DFT results

With r2SCAN, we obtain for Ca4Cu2SbAsBi2 (Cm) a unit-cell volume of 536.0 Å³ and a number of atoms in the cell of 20.
Calculations on InY3P4 (Pm-3m) with PBEsol yield a cell volume (8 atoms) of 175.5 Å³.
Calculations on AlGaO3 (R32) with PBE yield a unit cell volume (hexagonal axes, Z = 6) of 282.6 Å³.
Calculations on HgP (R-3m) with r2SCAN yield a volume of the conventional unit cell (hexagonal axes) of 290.0 Å³ and a number of atoms in the cell of 12.
Calculations on GeCr2SiTe6 (R3) with PBE+D3(BJ) yield a unit cell volume (hexagonal axes) of 793.7 Å³ and a number of formula units Z of 3.
Calculations on Cd2ZnBaO4 (P4/mmm) with PBE yield a unit cell volume of 127.8 Å³ and a number of formula units Z of 1.
With PBE, we obtain for AlScN2 (Pna21) a cell volume V of 197.5 Å³, a number of atoms in the cell of 16 and a volume per atom of 12.35 Å³.
Calculations on L12 Co3Nb with r2SCAN yield a volume of the conventional unit cell (Z = 1) of 46.72 Å³.